| Compound | Space group | Functional | Remark | Mixing enthalpy with respect to Cmmm Rb4HCl3 and Cmmm Rb4HI3 [meV/atom] |
|---|---|---|---|---|
| orthorhombic Rb4HICl2 | Cmmm | rSCAN | doubtful: it includes the strain energy of another functional's geometry | 2.694 |